Within DFT (r2SCAN), La2Rh3IrSi4 in P-4m2 is found to have a colour CIELAB (L*) of 72, a colour CIELAB (a*) of 2, a colour CIELAB (b*) of 2 and a colour CIELAB (C*) of 3.

Within r2SCAN+rVV10 shifted to the HSE06 gap, TlSbO2 in C2/c is found to have a calculated onset above band gap of 1.50 eV, an onset of direct absorption at 10 per μm of 3.69 eV, a direct absorption at 589 nm of 0.00 per μm and an efficiency of an ideal solar cell 0.5 μm thick by direct absorption of 1.3 %.

LiAu<sub>3</sub> in P4/mmm was studied in HISS, where its lowest optical phonon at the zone centre (negative if imaginary) equals 48.76 cm⁻¹.

Within DFT (r2SCAN), VUSe<sub>3</sub> in Pnma (evaluated at temperature T = 300 K) is found to have a lattice thermal conductivity of 1.9 W/(m K), an isotopically pure lattice thermal conductivity of 1.9 W/(m K), a lattice thermal conductivity in 100 nm grains of 1.4 W/(m K), a lattice thermal diffusivity of 1.1 mm²/s, an isochoric heat capacity of 1.75 MJ/(m³ K) and a heat capacity weighted anharmonic linewidth percent of frequency of 1.5.

orthorhombic ruthenium diboride ([001], [100] shear strain component = +1.5%) was studied in PET-OMat-S (machine-learned potential), where its energy relative to the unstrained cell equals 0.815 meV/atom and its shear stress equals 1.820 GPa.

Within r2SCAN+rVV10 shifted to the HSE06 gap, PtAcBr in P-3m1 is found to have a refractive index at 589 nm (across c) of 3.84 and a refractive index at 589 nm (along c) of 2.57.

ScCa<sub>2</sub>O<sub>3</sub> in Immm was studied in r2SCAN with the coupling to phonons, where its Sommerfeld coefficient γ in r2SCAN, with any correction for spin-orbit coupling equals 5.22 mJ/(mol K²).

Neutral antisite aluminum on the magnesium sublattice (AlMg) (8-fold site) in AlSc<sub>5</sub>Mg<sub>4</sub> in P4/mmm (relative to the pure elements, supercell of 40 atoms) was studied in DFT-PBEsol, where its formation energy equals -1.03 eV.

Within r2SCAN+rVV10, MgInBr3 in Pnma is found to have a hydrostatic bulk modulus of 20.8 GPa.

ZnO in Pm-3n was studied in r2SCAN shifted to the HSE06 gap, where its direct absorption at 589 nm equals 0.00 per μm and its efficiency of an ideal solar cell 0.5 μm thick by direct absorption equals 8.7 %.

AlPt<sub>2</sub>ScBa in I-4m2 was studied in DFT (r2SCAN), where its width of hyperbolic range equals 0.00 eV and its mean interband ε2 from 800 to 2500 nm equals 27.

GeB<sub>2</sub>Se<sub>5</sub> in C2/c was studied in r2SCAN+rVV10, where its density equals 4.02 g/cm³, its energy above competing phases equals 101 meV/atom and its cohesive energy equals 3.91 eV/atom.

Within PET-OMat-S (machine-learned potential), InLaMg<sub>2</sub>Si in I4mm is found to have a lowest optical phonon at the zone centre (negative if imaginary) of 91.44 cm⁻¹.

Rb3RhO4 in I4/mmm was studied in v2-sregTM, where its magnetic moment equals 0.25 μB/atom.

Conduction electrons in Al<sub>2</sub>Si<sub>2</sub>O<sub>7</sub> in C2/m was studied in HSE06 + SOC, where its Seebeck coefficient at 600 K (doping 1e+18 per cm³) equals -472 μV/K, its Seebeck coefficient at 600 K (doping 1e+19 per cm³) equals -277 μV/K and its Seebeck coefficient at 600 K (doping 1e+20 per cm³) equals -109 μV/K.

Ga<sub>2</sub>Pd<sub>3</sub> in I4/mmm was studied in DFT (r2SCAN), where its field gradient Vzz (Ga) equals 0.92 ×10²¹ V/m², its field gradient's asymmetry (Ga) equals 0.00, its quadrupole coupling size (Ga) equals 3.79 MHz and its highest NQR line (Ga) equals 1.89 MHz.

SnGeS<sub>3</sub> in P2<sub>1</sub>/c was studied in r2SCAN+rVV10, where its exfoliation energy equals 19.5 meV/Å², its exfoliation energy equals 68 meV/atom, its layer ionisation energy equals 5.89 eV and its layer electron affinity equals 3.64 eV.

Within r2SCAN shifted to the HSE06 gap, Zn<sub>2</sub>NaRb<sub>2</sub>F<sub>7</sub> in I4/mmm is found to have an onset of direct absorption at 1 per μm of 8.12 eV, a calculated onset above band gap of 1.76 eV, an onset of direct absorption at 10 per μm of 8.45 eV, a direct absorption at 589 nm of 0.00 per μm and an efficiency of an ideal solar cell 0.5 μm thick by direct absorption of 0.0 %.

Within r2SCAN+rVV10 shifted to the HSE06 gap, C<sub>16</sub>H<sub>16</sub>ClNO<sub>3</sub> in P2<sub>1</sub> is found to have a refractive index at long wavelengths of 1.84, an electronic permittivity of 3.38, a refractive index at 589 nm of 1.95, a birefringence at long wavelengths of 0.387, a birefringence at 589 nm of 0.520 and a Abbe number of 8.4.

Within DFT (r2SCAN), GaRuFeTa in F-43m (evaluated at temperature T = 600 K) is found to have a frequency below which heat is carried (50%) of 103 cm-1 and a frequency below which heat is carried (90%) of 209 cm-1.

WTa<sub>3</sub>As<sub>4</sub> in Cc was studied in DFT-PBEsol, where its formation energy equals -0.41 eV/atom.

Within r2SCANh, Ag<sub>16</sub>Si<sub>7</sub>CS<sub>24</sub> in P1 is found to have a magnetic moment of 0.00 μB/atom.

Pnma SrNbO3(101) on Pm-3m NbRh3(100), fit 3 was studied in r2SCAN+rVV10, where its work of separation equals 3.88 J/m², its shortest distance across equals 2.16 Å and its contact potential equals -2.57 eV.

CoBiF<sub>5</sub> in C2/c was studied in r2SCAN+U, where its electron effective mass equals 43.00 m_e.

Within r2SCAN+rVV10, BiSrSe<sub>2</sub>F in P2<sub>1</sub>/m is found to have a shear modulus of 14 GPa and a Young's modulus of 38 GPa.

Within DFT (r2SCAN), PtFeP in P4/nmm is found to have a log moment slope with log volume of 3.37 and a hydrostatic bulk modulus of 148 GPa.

aluminium monoselenide in P6<sub>3</sub>mc was studied in r2SCAN+rVV10 and r2SCAN, where its hole Frohlich coupling equals 0.673, its hole polaron binding equals 29 meV, its hole polaron mass equals 0.62 m_e and its mean longitudinal polar phonon equals 42 meV.

Within DFT-PBEsol, Cu<sub>3</sub>Co<sub>2</sub>Y in P6/mmm is found to have a largest atomic moment of 1.05 μB, a magnetisation of 0.27 T, a size of the spin polarisation at Fermi level of 64 % and a lead of parallel spins over the best other order of 11 meV per magnetic atom.

Within DFT (r2SCAN), AgSr<sub>2</sub>Ge in P2<sub>1</sub>/m is found to have a shear modulus of 20.1 GPa, a Young's modulus of 50.6 GPa, a Poisson ratio of 0.26, a density of 4.85 g/cm³, a hydrostatic bulk modulus of 34.7 GPa and a universal anisotropy index of 0.25.

natisite-type TiLi<sub>2</sub>GeO<sub>5</sub> was studied in r2SCAN+U, where its magnetic moment equals 0.00 μB/atom.

Conduction electrons in Ca<sub>2</sub>SrBN<sub>3</sub> in P4/mmm was studied in HSE06 + SOC, where its Seebeck coefficient at 300 K (doping 1e+18 per cm³) equals -374 μV/K, its Seebeck coefficient at 300 K (doping 1e+19 per cm³) equals -186 μV/K and its Seebeck coefficient at 300 K (doping 1e+20 per cm³) equals -56 μV/K.

Pd<sub>3</sub>Mg<sub>2</sub>Sc in Cmmm was studied in DFT (r2SCAN), where its nearest neighbours (Mg–Pd) equals 2.74 Å and its nearest neighbours (Sc–Pd) equals 2.76 Å.